[rev-vdW-DF2] La2TeI2 (space group R-3m): net moment per formula unit = 0.00 μB
[DFT (PBEsol)] AlTiHf (space group P63/mmc): net moment per formula unit = 0.00 μB
[HSE06+D3] Rb2NO2Cl (space group Cm): net moment per formula unit = 0.00 μB
[HSE06 hybrid DFT] Rh2EuGe2 (space group I4/mmm): net moment per formula unit = 7.04 μB
[r2SCAN meta-GGA] SnZr2Ge3 (space group Pmma): net moment per formula unit = 0.00 μB
[r2SCAN meta-GGA] BCAO (space group R-3) (remark: the magnetic order is undecided): net moment per formula unit = 6.00 μB
[DFT (PBE)] Li6OS2 (space group Fm-3m): net moment per formula unit = 0.00 μB
[r2SCAN meta-GGA] TiCo3K2F12 (space group R-3m) (remark: another spin order may be lower): net moment per formula unit = 9.0 μB
[r2SCAN+rVV10] BiLuO3 (space group Pnma): net moment per formula unit = 0.00 μB
[r2SCAN+rVV10] sodium yttrium chloride (space group C2): net moment per formula unit = 0.00 μB
[r2SCAN meta-GGA] CoFe4Mn4 (space group I4/mmm) (remark: another spin order may be lower): net moment per formula unit = 16.85 μB
[MVS] Al2CoIr2FeTi2 (space group P-4m2) (remark: doubtful): net moment per formula unit = 0.22 μB